DFT results

Task: estimate the DFT-r2SCAN result for rhombohedral MnNb4N5 [R-3m, #166].
Answer: unit-cell volume (hexagonal axes) 630.6 Å³, number of formula units Z 6 and volume per atom 10.51 Å³

Task: estimate the rVV10 result for PuNTe [P4/nmm].
Answer: unit-cell volume (Z = 2) 123.1 Å³ and volume per atom 20.52 Å³

Task: estimate the rVV10 result for InAl3N3Sb [P3m1].
Answer: cell volume V 124.2 Å³ and number of formula units Z 1

Q: What does DFT-r2SCAN give for rhombohedral Sc2CS [R-3m, #166]?
A: The unit cell volume (hexagonal axes) is 183.1 Å³, the number of atoms in the cell is 12 and the volume per atom is 15.26 Å³.

Q: What does DFT-PBE give for orthorhombic Nb2WTaMo [Amm2, #38]?
A: The conventional cell volume (20 atoms) is 342.9 Å³.

Q: What does MEAM (force field) give for Mn3Fe4 [I4/mmm]?
A: The unit cell volume is 167.9 Å³ and the number of atoms in the cell is 14.

Q: What does DFT-HSE06 give for orthorhombic La2GaSi3 [Pmm2, #25]?
A: The unit cell volume is 131.5 Å³ and the number of formula units Z is 1.

Task: estimate the DFT-r2SCAN result for PON [P32].
Answer: cell volume (Z = 3) 100.6 Å³ and volume per atom 11.18 Å³

Q: What does r2SCAN+rVV10 give for tetragonal Cs3NiO4 [I-42m, #121]?
A: The volume of the unit cell (Z = 2) is 373.1 Å³.

Q: What does PET-OMat-S (machine-learned potential) give for monoclinic Ni2Al5 [C2/m, #12]?
A: The cell volume is 195.9 Å³ and the number of atoms in the cell is 14.

Q: What does DFT-PBEsol give for orthorhombic ScMoBC [Cmcm, #63]?
A: The cell volume is 179.5 Å³ and the number of atoms in the cell is 16.

Task: estimate the DFT-r2SCAN result for tetragonal EuYbH2Br2 [P4mm, #99].
Answer: volume of the conventional unit cell (6 atoms) 121.2 Å³

Task: estimate the PET-MAD-S 1.6 (machine-learned potential) result for orthorhombic BaLaAu10 [Pmmm, #47].
Answer: volume of the unit cell (Z = 1) 262.9 Å³ and volume per atom 21.91 Å³

Task: estimate the DFT-r2SCAN result for Tc2FeSi [Fm-3m].
Answer: unit cell volume 205.3 Å³ and number of atoms in the cell 16

Task: estimate the DFT-r2SCAN result for CaNiSi5 [P4mm].
Answer: unit cell volume (7 atoms) 113.9 Å³

Q: What does vdW-DF2 give for tetragonal Sr4SnS5 [I4/m, #87]?
A: The volume of the unit cell (Z = 2) is 586.7 Å³ and the volume per atom is 29.33 Å³.